Calculated properties

We ran HSE on trigonal SrMgAsH [No. 156] and found that its magnetization M is 0.00 μ_B/atom.

We ran r²SCAN on chalcopyrite AgFeSe$_2$ [No. 122] and found that its E$_{form}$ is -0.32 eV per atom.

We ran r2SCAN, with polar phonons by Feynman's polaron on monoclinic hafnium trisulfide [No. 11] and found that its effective mass of the large electron polaron is 0.730 mₑ.

We ran GGA-PBEsol on tetragonal BaPbF$_4$ [No. 123] and found that its density ρ is 6.430 g/cm3, its average nearest-neighbor distance is 2.583 Å, its mean Pb–neighbor distance (8 nearest neighbors) is 2.573 Å and its mean Ba–neighbor distance (8 nearest neighbors) is 2.634 Å.

When rhombohedral tungsten trioxide [No. 161] is calculated with a switching path (energies and Berry phases in r2SCAN+U), the intrinsic ferroelectric switching field E$_{sw}$ is 6.6 MV/cm.

When Ca3Ga2N4 [Pnnm] is calculated with r²SCAN, the density ρ is 4.21 g/cm3 and the crystal binding energy relative to isolated atoms is 4.38 eV per atom. Experimentally, Ca3Ga2N4 (α, C2/c) has a density of 4.211 g/cm³ (monoclinic, X-ray density).

We ran r²SCAN on Rb4F7 [I23] and found that its magnetization M is 0.27 μ_B/atom.

When trigonal thiophosphoryl fluoride [No. 164] is calculated with r2SCAN+D4, the density ρ is 1.86 g/cm3 and the formation energy ΔE$_{cp}$ relative to the most competing phases is 12 meV per atom.

We ran r²SCAN on rhombohedral La$_2$Mn$_2$Co$_{15}$ [No. 166] and found that its density ρ is 8.27 g/cm3, its crystal binding energy relative to isolated atoms is 4.51 eV per atom and its N(E$_F$) is 0.59 per eV per atom.

We ran r2SCAN+rVV10 on K2Na3Mg2P2 [I4/mmm] and found that its magnetization M is 0.00 μ_B/atom.

We ran r²SCAN on trigonal La$_2$Ti$_3$O$_9$ [No. 164] and found that its magnetization M is 0.00 μ_B/atom.

When aluminum nitride (+2% (0001) biaxial strain, out-of-plane dimension fixed) is calculated with r2SCAN+rVV10, the harmonic average of the effective mass of holes over crystal directions is 0.659 mₑ, the ΔE vs. the undeformed cell is 13.51 meV per atom and the mean biaxial stress (tension positive) is 10.18 GPa.